Computed values

vdW-DF-cx predicts that zinc blende AsGa has a conventional cell volume of 183.2 Å³ and a number of formula units Z of 4.